First-principles data

| formula | space group | case | method | remark | result |
|---|---|---|---|---|---|
| Cs2Pd3S4 | Fmmm | holes | r²SCAN + SOC | The undoped crystal's own electrons and holes change the coefficient by 10 μV/K or more up to 10¹⁸ per cm³ at 900 K, and the second set's often at heavier doping and lower temperature too. Those values hang on the gap, and on giving electrons and holes the same relaxation time. r2SCAN usually makes a gap too narrow. HSE06 gives these bands a gap of 2.35 eV | Seebeck coefficient at 600 K and a carrier concentration of 1e+18 cm⁻³ 769 μV K⁻¹; Seebeck coefficient at 600 K and a carrier concentration of 1e+19 cm⁻³ 571 μV K⁻¹; Seebeck coefficient at 600 K and a carrier concentration of 1e+20 cm⁻³ 374 μV K⁻¹; Seebeck coefficient at 600 K and a carrier concentration of 1e+21 cm⁻³ 186 μV K⁻¹ |
| K<sub>3</sub>Na<sub>2</sub>LiTeO<sub>6</sub> | #9 | p-type transport | r²SCAN + SOC | The holes are so heavy that they may hop rather than move in bands, which the calculation assumes | Seebeck coefficient at 600 K and a carrier concentration of 1e+18 cm⁻³ 819 μV K⁻¹; Seebeck coefficient at 600 K and a carrier concentration of 1e+19 cm⁻³ 621 μV K⁻¹; Seebeck coefficient at 600 K and a carrier concentration of 1e+20 cm⁻³ 422 μV K⁻¹; Seebeck coefficient at 600 K and a carrier concentration of 1e+21 cm⁻³ 225 μV K⁻¹ |
| wurtzite aluminium antimonide | - | electron carriers | HSE06 + SOC | - | Seebeck coefficient at 600 K and a carrier concentration of 1e+18 cm⁻³ -683 μV K⁻¹; Seebeck coefficient at 600 K and a carrier concentration of 1e+19 cm⁻³ -485 μV K⁻¹; Seebeck coefficient at 600 K and a carrier concentration of 1e+20 cm⁻³ -289 μV K⁻¹; Seebeck coefficient at 600 K and a carrier concentration of 1e+21 cm⁻³ -109 μV K⁻¹ |
| ZrI2 | Pmn21 | holes | r²SCAN + SOC | The undoped crystal's own electrons and holes change the coefficient by 10 μV/K or more up to 10¹⁸ per cm³ at 300 K, up to 10²⁰ at 600 K and up to 10²⁰ at 900 K, and the second set's often at heavier doping and lower temperature too. Those values, of which some even have their sign reversed, hang on the gap, and on giving electrons and holes the same relaxation time. r2SCAN usually makes a gap too narrow. HSE06 gives these bands a gap of 0.65 eV | Seebeck coefficient at 600 K and a carrier concentration of 1e+18 cm⁻³ -12 μV K⁻¹; Seebeck coefficient at 600 K and a carrier concentration of 1e+19 cm⁻³ 85 μV K⁻¹; Seebeck coefficient at 600 K and a carrier concentration of 1e+20 cm⁻³ 218 μV K⁻¹; Seebeck coefficient at 600 K and a carrier concentration of 1e+21 cm⁻³ 91 μV K⁻¹ |
| Rb<sub>3</sub>SiF<sub>7</sub> | #127 | electron carriers | r²SCAN + SOC | - | Seebeck coefficient at 600 K and a carrier concentration of 1e+18 cm⁻³ -493 μV K⁻¹; Seebeck coefficient at 600 K and a carrier concentration of 1e+19 cm⁻³ -297 μV K⁻¹; Seebeck coefficient at 600 K and a carrier concentration of 1e+20 cm⁻³ -123 μV K⁻¹ |
| KLi6TaO6 | R-3m | holes | r²SCAN + SOC | - | Seebeck coefficient at 600 K and a carrier concentration of 1e+18 cm⁻³ 712 μV K⁻¹; Seebeck coefficient at 600 K and a carrier concentration of 1e+19 cm⁻³ 514 μV K⁻¹; Seebeck coefficient at 600 K and a carrier concentration of 1e+20 cm⁻³ 321 μV K⁻¹; Seebeck coefficient at 600 K and a carrier concentration of 1e+21 cm⁻³ 166 μV K⁻¹ |
| BaMg<sub>2</sub>Bi<sub>2</sub> | #164 | p-type transport | r²SCAN + SOC | The undoped crystal's own electrons and holes change the coefficient by 10 μV/K or more up to 10¹⁸ per cm³ at 600 K and up to 10¹⁹ at 900 K, and the second set's often at heavier doping and lower temperature too. Those values hang on the gap, and on giving electrons and holes the same relaxation time. r2SCAN usually makes a gap too narrow. HSE06 gives these bands a gap of 0.50 eV | Seebeck coefficient at 600 K and a carrier concentration of 1e+18 cm⁻³ 382 μV K⁻¹; Seebeck coefficient at 600 K and a carrier concentration of 1e+19 cm⁻³ 282 μV K⁻¹; Seebeck coefficient at 600 K and a carrier concentration of 1e+20 cm⁻³ 123 μV K⁻¹ |
| potassium dimesoperiodate (K<sub>4</sub>I<sub>2</sub>O<sub>9</sub>) | #194 | p-type transport | HSE06 + SOC | The holes are so heavy that they may hop rather than move in bands, which the calculation assumes | Seebeck coefficient at 600 K and a carrier concentration of 1e+18 cm⁻³ 734 μV K⁻¹; Seebeck coefficient at 600 K and a carrier concentration of 1e+19 cm⁻³ 536 μV K⁻¹; Seebeck coefficient at 600 K and a carrier concentration of 1e+20 cm⁻³ 337 μV K⁻¹; Seebeck coefficient at 600 K and a carrier concentration of 1e+21 cm⁻³ 136 μV K⁻¹ |
| alpha-lithium metaaluminate | - | p-type transport | r²SCAN + SOC | - | Seebeck coefficient at 600 K and a carrier concentration of 1e+18 cm⁻³ 801 μV K⁻¹; Seebeck coefficient at 600 K and a carrier concentration of 1e+19 cm⁻³ 603 μV K⁻¹; Seebeck coefficient at 600 K and a carrier concentration of 1e+20 cm⁻³ 405 μV K⁻¹; Seebeck coefficient at 600 K and a carrier concentration of 1e+21 cm⁻³ 212 μV K⁻¹ |
| barium diselenide (BaSe<sub>2</sub>) | #15 | electron carriers | HSE06 + SOC | - | Seebeck coefficient at 600 K and a carrier concentration of 1e+18 cm⁻³ -705 μV K⁻¹; Seebeck coefficient at 600 K and a carrier concentration of 1e+19 cm⁻³ -507 μV K⁻¹; Seebeck coefficient at 600 K and a carrier concentration of 1e+20 cm⁻³ -311 μV K⁻¹; Seebeck coefficient at 600 K and a carrier concentration of 1e+21 cm⁻³ -112 μV K⁻¹ |
| TcO3F | P21/c | holes | r²SCAN + SOC | The holes are so heavy that they may hop rather than move in bands, which the calculation assumes | Seebeck coefficient at 600 K and a carrier concentration of 1e+18 cm⁻³ 830 μV K⁻¹; Seebeck coefficient at 600 K and a carrier concentration of 1e+19 cm⁻³ 631 μV K⁻¹; Seebeck coefficient at 600 K and a carrier concentration of 1e+20 cm⁻³ 433 μV K⁻¹; Seebeck coefficient at 600 K and a carrier concentration of 1e+21 cm⁻³ 236 μV K⁻¹ |
| CuGa<sub>3</sub>As<sub>2</sub>Se<sub>2</sub> | #115 | electron carriers | r²SCAN + SOC | The undoped crystal's own electrons and holes change the coefficient by 10 μV/K or more up to 10¹⁸ per cm³ at 600 K and up to 10¹⁹ at 900 K, and the second set's often at heavier doping and lower temperature too. Those values hang on the gap, and on giving electrons and holes the same relaxation time. r2SCAN usually makes a gap too narrow. HSE06 gives these bands a gap of 0.91 eV | Seebeck coefficient at 600 K and a carrier concentration of 1e+18 cm⁻³ -192 μV K⁻¹; Seebeck coefficient at 600 K and a carrier concentration of 1e+19 cm⁻³ -110 μV K⁻¹; Seebeck coefficient at 600 K and a carrier concentration of 1e+20 cm⁻³ -90 μV K⁻¹ |
| BaZnSn<sub>2</sub>F<sub>8</sub> | #2 | p-type transport | HSE06 + SOC | - | Seebeck coefficient at 600 K and a carrier concentration of 1e+18 cm⁻³ 714 μV K⁻¹; Seebeck coefficient at 600 K and a carrier concentration of 1e+19 cm⁻³ 516 μV K⁻¹; Seebeck coefficient at 600 K and a carrier concentration of 1e+20 cm⁻³ 318 μV K⁻¹; Seebeck coefficient at 600 K and a carrier concentration of 1e+21 cm⁻³ 126 μV K⁻¹ |
| Li<sub>4</sub>Ba<sub>3</sub>Sn<sub>8</sub> | #12 | electron carriers | r²SCAN + SOC | The undoped crystal's own electrons and holes change the coefficient by 10 μV/K or more up to 10²⁰ per cm³ at 300 K, up to 10²¹ at 600 K and up to 10²¹ at 900 K, and the second set's often at heavier doping and lower temperature too. Those values hang on the overlap, and on giving electrons and holes the same relaxation time. r2SCAN can close a real gap. HSE06 gives these bands no gap | Seebeck coefficient at 600 K and a carrier concentration of 1e+18 cm⁻³ -45 μV K⁻¹; Seebeck coefficient at 600 K and a carrier concentration of 1e+19 cm⁻³ -45 μV K⁻¹; Seebeck coefficient at 600 K and a carrier concentration of 1e+20 cm⁻³ -46 μV K⁻¹; Seebeck coefficient at 600 K and a carrier concentration of 1e+21 cm⁻³ -25 μV K⁻¹ |
| rubidium fluoroberyllate (Rb<sub>2</sub>BeF<sub>4</sub>) | #62 | electron carriers | r²SCAN + SOC | - | Seebeck coefficient at 600 K and a carrier concentration of 1e+18 cm⁻³ -496 μV K⁻¹; Seebeck coefficient at 600 K and a carrier concentration of 1e+19 cm⁻³ -300 μV K⁻¹; Seebeck coefficient at 600 K and a carrier concentration of 1e+20 cm⁻³ -126 μV K⁻¹ |
| Hg<sub>2</sub>CdO<sub>2</sub>(SO<sub>4</sub>) | #2 | p-type transport | r²SCAN + SOC | - | Seebeck coefficient at 600 K and a carrier concentration of 1e+18 cm⁻³ 676 μV K⁻¹; Seebeck coefficient at 600 K and a carrier concentration of 1e+19 cm⁻³ 478 μV K⁻¹; Seebeck coefficient at 600 K and a carrier concentration of 1e+20 cm⁻³ 282 μV K⁻¹; Seebeck coefficient at 600 K and a carrier concentration of 1e+21 cm⁻³ 98 μV K⁻¹ |
| LiSi2N3 | Cmc21 | electrons | r²SCAN + SOC | - | Seebeck coefficient at 600 K and a carrier concentration of 1e+18 cm⁻³ -695 μV K⁻¹; Seebeck coefficient at 600 K and a carrier concentration of 1e+19 cm⁻³ -498 μV K⁻¹; Seebeck coefficient at 600 K and a carrier concentration of 1e+20 cm⁻³ -314 μV K⁻¹; Seebeck coefficient at 600 K and a carrier concentration of 1e+21 cm⁻³ -161 μV K⁻¹ |
| Tl3TaS4 | I-43m | holes | HSE06 + SOC | - | Seebeck coefficient at 600 K and a carrier concentration of 1e+18 cm⁻³ 757 μV K⁻¹; Seebeck coefficient at 600 K and a carrier concentration of 1e+19 cm⁻³ 558 μV K⁻¹; Seebeck coefficient at 600 K and a carrier concentration of 1e+20 cm⁻³ 361 μV K⁻¹; Seebeck coefficient at 600 K and a carrier concentration of 1e+21 cm⁻³ 169 μV K⁻¹ |
| SbTeSe | #12 | electron carriers | r²SCAN + SOC | The undoped crystal's own electrons and holes change the coefficient by 10 μV/K or more up to 10¹⁹ per cm³ at 300 K, up to 10²⁰ at 600 K and up to 10²⁰ at 900 K, and the second set's often at heavier doping and lower temperature too. Those values, of which some even have their sign reversed, hang on the overlap, and on giving electrons and holes the same relaxation time. r2SCAN can close a real gap. HSE06 gives these bands a gap of 0.21 eV | Seebeck coefficient at 600 K and a carrier concentration of 1e+18 cm⁻³ 2 μV K⁻¹; Seebeck coefficient at 600 K and a carrier concentration of 1e+19 cm⁻³ -21 μV K⁻¹; Seebeck coefficient at 600 K and a carrier concentration of 1e+20 cm⁻³ -112 μV K⁻¹; Seebeck coefficient at 600 K and a carrier concentration of 1e+21 cm⁻³ -66 μV K⁻¹ |
| Ti<sub>2</sub>FeNiSb<sub>2</sub> | #160 | p-type transport | r²SCAN + SOC | The undoped crystal's own electrons and holes change the coefficient by 10 μV/K or more up to 10¹⁹ per cm³ at 900 K, and the second set's often at heavier doping and lower temperature too. Those values hang on the gap, and on giving electrons and holes the same relaxation time. HSE06 gives these bands a gap of 1.50 eV | Seebeck coefficient at 600 K and a carrier concentration of 1e+18 cm⁻³ 749 μV K⁻¹; Seebeck coefficient at 600 K and a carrier concentration of 1e+19 cm⁻³ 551 μV K⁻¹; Seebeck coefficient at 600 K and a carrier concentration of 1e+20 cm⁻³ 356 μV K⁻¹; Seebeck coefficient at 600 K and a carrier concentration of 1e+21 cm⁻³ 183 μV K⁻¹ |
| tetragonal TmAgTe₂ | - | electrons in the conduction band | r²SCAN + SOC | The undoped crystal's own electrons and holes change the coefficient by 10 μV/K or more up to 10¹⁸ per cm³ at 900 K, and the second set's often at heavier doping and lower temperature too. Those values hang on the gap, and on giving electrons and holes the same relaxation time. r2SCAN usually makes a gap too narrow. In the DFT code and without spin-orbit coupling, HSE06 gives these bands a gap of 1.40 eV | Seebeck coefficient at 600 K and a carrier concentration of 1e+18 cm⁻³ -607 μV K⁻¹; Seebeck coefficient at 600 K and a carrier concentration of 1e+19 cm⁻³ -410 μV K⁻¹; Seebeck coefficient at 600 K and a carrier concentration of 1e+20 cm⁻³ -224 μV K⁻¹; Seebeck coefficient at 600 K and a carrier concentration of 1e+21 cm⁻³ -91 μV K⁻¹ |
| Cu2ZnSiS4 | Pmn21 | electrons | r²SCAN + SOC | - | Seebeck coefficient at 600 K and a carrier concentration of 1e+18 cm⁻³ -439 μV K⁻¹; Seebeck coefficient at 600 K and a carrier concentration of 1e+19 cm⁻³ -252 μV K⁻¹; Seebeck coefficient at 600 K and a carrier concentration of 1e+20 cm⁻³ -139 μV K⁻¹; Seebeck coefficient at 600 K and a carrier concentration of 1e+21 cm⁻³ -88 μV K⁻¹ |
| YAgSeS | #4 | electron carriers | HSE06 + SOC | - | Seebeck coefficient at 600 K and a carrier concentration of 1e+18 cm⁻³ -500 μV K⁻¹; Seebeck coefficient at 600 K and a carrier concentration of 1e+19 cm⁻³ -306 μV K⁻¹; Seebeck coefficient at 600 K and a carrier concentration of 1e+20 cm⁻³ -153 μV K⁻¹; Seebeck coefficient at 600 K and a carrier concentration of 1e+21 cm⁻³ -95 μV K⁻¹ |
| caesium hypophosphite (CsH<sub>2</sub>PO<sub>2</sub>) | #62 | electron carriers | HSE06 + SOC | - | Seebeck coefficient at 600 K and a carrier concentration of 1e+18 cm⁻³ -699 μV K⁻¹; Seebeck coefficient at 600 K and a carrier concentration of 1e+19 cm⁻³ -501 μV K⁻¹; Seebeck coefficient at 600 K and a carrier concentration of 1e+20 cm⁻³ -305 μV K⁻¹; Seebeck coefficient at 600 K and a carrier concentration of 1e+21 cm⁻³ -125 μV K⁻¹ |